We ran r²SCAN on rhombohedral CsLaS2 (R-3m, rhombohedral) and found that its unit-cell volume (hexagonal axes) is 394.9 Å³ and its number of atoms in the cell is 12.

We ran GGA-PBE on hexagonal ThV2O7 (P6_3/mmc, hexagonal) and found that its unit-cell volume (Z = 2) is 466.4 Å³.